compound; space group; functional; remark; result
ZrNiGe; Pnma, orthorhombic; SevenNet-l3i5 (machine-learned potential); -; "unit-cell volume 190.6 Å³; number of formula units Z 4"
Ga4AsSb2P; Pm, monoclinic; PET-OMat-S (machine-learned potential); -; "unit-cell volume 209.2 Å³; number of formula units Z 1"
Hf2CrN; P6_3/mmc, hexagonal; r2SCAN; not the ground state; "unit-cell volume 123.4 Å³; number of formula units Z 2"
BaSc6Ir6Al2Sb2; P-4m2, tetragonal; r2SCAN; -; "unit-cell volume (Z = 1) 335.8 Å³; volume per atom 19.75 Å³"
ZnTaNbN4; Imma, orthorhombic; LDA; -; "unit-cell volume 321.0 Å³; number of atoms in the cell 28; volume per atom 11.46 Å³"
RhCuAl4; Cmmm, orthorhombic; PBE; -; unit-cell volume (Z = 2) 201.6 Å³
Ga2SnTe; I-42d; revTPSS; -; unit-cell volume (Z = 4) 478.8 Å³
YAuCu; I4mm, tetragonal; r2SCAN+SOC; -; unit-cell volume (Z = 2) 115.2 Å³
ZrScAu2; P4mm, tetragonal; PBEsol; -; unit-cell volume (4 atoms) 76.99 Å³
chromium vanadate (CrVO4); P2/c, monoclinic; r2SCAN+U; -; unit-cell volume (Z = 2) 115.3 Å³
Mg4Ir2GaSi; P-6m2, hexagonal; r2SCAN; -; unit-cell volume (8 atoms) 136.3 Å³
KRh6Sb4; P-6m2; r2SCAN; -; "unit-cell volume 202.0 Å³; number of atoms in the cell 11; volume per atom 18.36 Å³"
MoNiIrSi2; P2_1/m, monoclinic; r2SCAN; -; "unit-cell volume (Z = 16) 1054 Å³; volume per atom 13.18 Å³"
Mg3Zr2Pt2; R-3m, rhombohedral; r2SCAN; -; "unit-cell volume (hexagonal axes) 414.8 Å³; number of formula units Z 3"
Te2Se; P6_3mc, hexagonal; HSE06+D3(BJ); -; "unit-cell volume 167.2 Å³; number of formula units Z 2; volume per atom 27.87 Å³"
BaFe2P2; I4/mmm, tetragonal; r2SCAN; -; unit-cell volume (10 atoms) 193.0 Å³
α-tin; Fd-3m, cubic; PBE; -; "unit-cell volume 293.1 Å³; number of atoms in the cell 8; volume per atom 36.63 Å³"
YGeNO2; Imma, orthorhombic; PBEsol; -; "unit-cell volume 214.4 Å³; number of atoms in the cell 20"
NiMnIn2O6; P2_1/c, monoclinic; r2SCAN+U; -; "unit-cell volume 208.2 Å³; number of formula units Z 2"
Li11Pt2Au2; P4/mmm, tetragonal; r2SCAN; -; "unit-cell volume 227.8 Å³; number of atoms in the cell 15"
Nb10PtAu; P-1, triclinic; r2SCAN+SOC; -; "unit-cell volume 212.4 Å³; number of formula units Z 1; volume per atom 17.70 Å³"
Co2FeB2; P4/mbm, tetragonal; OFR2; doubtful; unit-cell volume (10 atoms) 83.01 Å³
Sr2Pd2Ag; Immm, orthorhombic; r2SCAN; -; "unit-cell volume 244.1 Å³; number of formula units Z 2; volume per atom 24.41 Å³"
TaNb2WC4; R3m, rhombohedral; PET-OMAD-S (machine-learned potential); -; unit-cell volume (hexagonal axes, Z = 3) 259.6 Å³
RbLaSe2; R-3m; LDA; -; "unit-cell volume (hexagonal axes) 381.2 Å³; number of atoms in the cell 12; volume per atom 31.77 Å³"
TiPtSi; Pnma, orthorhombic; PBEsol; -; "unit-cell volume 174.5 Å³; number of atoms in the cell 12; volume per atom 14.54 Å³"
iron carbide (Fe3C); P6_322, hexagonal; PET-OMat-S (machine-learned potential); -; "unit-cell volume 80.76 Å³; number of atoms in the cell 8"
B2 KCl; Pm-3m; PBE; -; "unit-cell volume 56.41 Å³; number of formula units Z 1; volume per atom 28.21 Å³"
orthorhombic magnesium silicon nitride; -; r2SCAN; -; unit-cell volume (16 atoms) 169.6 Å³
Hf2CrCd; P4/mmm, tetragonal; MACE-MPA-0 (machine-learned potential); -; "unit-cell volume 76.62 Å³; number of atoms in the cell 4; volume per atom 19.15 Å³"
Ba4La2Fe3GaO12F2; Pmma, orthorhombic; r2SCAN+U; -; unit-cell volume (Z = 2) 680.2 Å³
Cs2TaSCl5; I4mm; PET-MAD-S 1.6+D3(BJ) (machine-learned potential); -; "unit-cell volume 537.5 Å³; number of atoms in the cell 18"